Calculated properties

## Ba2PuPoO6 (P-1)
r2SCAN+U results
Pu magnetic moment: 3.57 μ_B

## Rb₃TlNa₂Li₂Te₄ (Fmm2, No. 42)
r2SCAN results
remark: doubtful
me*: 0.56 m_0

## Ru(HF₂)F₄ (P1̄, No. 2)
r2SCAN+rVV10 results
effective hole mass along a direction tilted 18° from the normal to the a–b plane: 18 m_0
m*h (11° off [110]): 24 m_0

## BaNdFe₂O₅ (P4/mmm, No. 123)
HSE06 results
remark: 4f moments left out
largest magnitude of the magnetisation integrated over one Fe-centred atomic sphere: 3.77 μ_B

## BiTi₄N₂S (P6̄m2, No. 187)
r2SCAN results
bulk modulus B0: 157 GPa

## HfRuRhIn (P4₂/mmc, No. 131)
PBEsol+DMFT results
largest paramagnetic-state d-shell local moment at long times: 0.035 μ_B
highest instantaneous on-site magnetic moment of the d electrons: 1.438 μ_B
quasiparticle mass enhancement: 1.091

## Ca₂Ag₃AsO₆ (C2/m, No. 12)
r2SCAN with spin–orbit coupling results
thermoelectric power of the undoped crystal at 900 K with density-of-states scattering: -780 μV/K

## AgTa₂F₁₂ (P1̄, No. 2)
r2SCAN+rVV10 results
effective mass of holes in the a direction: 14 m_0